compound	symmetry	method	result
Y4Ni3Ir	Pmm2	r²SCAN	volume of the unit cell 164.1 Å³; number of formula units Z 1
monoclinic YGa$_2$AlN$_4$	Pm	GGA-PBEsol	volume of the unit cell (8 atoms) 100.5 Å³
cubic ordered Sr$_{0.5}$Ca$_{0.5}$Pt$_3$O$_4$	Pm$\bar{3}$	GGA-PBEsol	volume of the unit cell 195.9 Å³; number of atoms in the cell 16
rhombohedral GaAlO$_3$	R3c	GGA-PBEsol	volume of the unit cell (hexagonal axes) 272.2 Å³; number of formula units Z 6
hexagonal Mg$_4$CoCu	P6$_2$22	GGA-PBE	volume of the unit cell (18 atoms) 318.2 Å³
tetragonal MgMnSe$_2$	P$\bar{4}$m2	WC	volume of the unit cell (4 atoms) 101.3 Å³
rhombohedral Pb$_2$SnTiO$_6$	R3m	GGA-PBE	volume of the unit cell (hexagonal axes) 404.3 Å³; number of atoms in the cell 30
orthorhombic SrYNiO$_4$	Pnma	PBE+U	volume of the unit cell (Z = 4) 359.0 Å³